Simulation summary

Compound & Symmetry & System & Theory & Remark & Result \\
\hline
ZnRu(NH3)4(NO)(OH)Cl4 & Cmc21 & - & r²SCAN+rVV10 & - & per-atom electron population of the occupied Zn(3d) states 10; centre of gravity of the occupied Zn 3d states with respect to the top of the valence band -5.11 eV; per-atom electron population of the occupied Ru(4d) states 6.2; centre of gravity of the occupied Ru 4d states with respect to the top of the valence band -1.98 eV; per-atom electron population of the occupied O(2p) states 4.4; centre of gravity of the occupied O 2p states with respect to the top of the valence band -4.27 eV \\
AuGaSn$_2$ & R3m, No. 160 & - & r2SCAN & - & Fermi-level DOS projected onto Au 5d orbitals (per eV per Au atom) 0.099; Fermi-level DOS projected onto Ga 4s orbitals (per eV per Ga atom) 0.096; Fermi-level DOS projected onto Ga 4p orbitals (per eV per Ga atom) 0.33; Fermi-level DOS projected onto Sn 5s orbitals (per eV per Sn atom) 0.083; Fermi-level DOS projected onto Sn 5p orbitals (per eV per Sn atom) 0.41 \\
Pb2CeCrO6 & P21/c & - & r²SCAN+U & - & site-averaged Cr spin moment (incl. induced contributions) 2 Bohr magnetons \\
P6$_3$/mmc NiSb(0001) contact to P6$_3$/m Si$_3$N$_4$(0001) & - & - & r²SCAN+rVV10 with HSE06 band edges & this method failed a lab check: a barrier's change between two metals on one substrate & Schottky barrier Φ$_n$ 4.79 eV; Schottky barrier Φ$_p$ 1.00 eV \\
V(C4O4)F·2H2O & P21/c & - & r²SCAN+U+rVV10 & - & elastic stiffness constant C$_{46}$ 8.4 GPa \\
P4$_2$/mnm MgF$_2$(110) deposited on F-43m ZnS(110) & - & - & r²SCAN+rVV10 & - & work of interfacial separation 0.305 J/m^2; closest atomic contact across the interface 2.13 Å; interfacial dipole -0.277 eV \\
ZrTaO$_4$ & I4$_1$md, No. 109 & - & r2SCAN & - & E$_{hull}$ 114 meV/atom; cohesive energy 7.37 eV per atom; mass density 7.55 g/cm3; SOC-corrected formation energy -3.201 eV per atom \\
Cr$_3$Sn$_2$Se$_8$ & C2/m, No. 12 & temperature: 600 K & r2SCAN & - & upper cut-off frequency enclosing 50% of the integrated spectral thermal conductivity κ(ω) 34 cm-1; upper cut-off frequency enclosing 90% of the integrated spectral thermal conductivity κ(ω) 88 cm-1 \\